ZnCd3At8 (P-3m1) / rVV10 / unit cell volume 462.6 Å³ / number of formula units Z 1
Y2NiSi3 (Fddd) / DFT (PBEsol) / volume of the unit cell (96 atoms) 1725 Å³
CoZrF6 (R-3) / r2SCAN+rVV10 / unit cell volume (hexagonal axes, Z = 3) 325.2 Å³ / volume per atom 13.55 Å³
V₂Pt₃ (Cmcm) / r2SCAN+D4 / unit cell volume (20 atoms) 286.8 Å³ / volume per atom 14.34 Å³
In₂PBi (I4̄2d) / MACE-MPA-0 (machine-learned potential) / cell volume 517.7 Å³ / number of formula units Z 4 / volume per atom 32.36 Å³
Ti₅NbC₃ (P31m) / DFT (r2SCAN) / unit cell volume 120.1 Å³ / number of atoms in the cell 9 / volume per atom 13.34 Å³
CdAlAsTe (P3m1) / hybrid DFT (HSE06) / unit cell volume 113.0 Å³ / number of formula units Z 1
CaNi₂Al (P4/mmm) / DFT (r2SCAN) / volume of the conventional unit cell (4 atoms) 60.78 Å³ / volume per atom 15.20 Å³
ScFe5 (P6/mmm) / DFT (PBE) / volume of the unit cell 79.68 Å³ / number of formula units Z 1
CaGdCrO₄ (Aem2) / DFT (r2SCAN) / unit-cell volume 339.9 Å³ / number of formula units Z 4
Pb₂HfZrO₆ (R3m) / DFT (PBEsol) / unit-cell volume (hexagonal axes) 430.7 Å³ / number of formula units Z 3
SrCu₂ (I4₁/amd) / PET-MAD-S 1.6 (machine-learned potential) / cell volume V (Z = 4) 261.0 Å³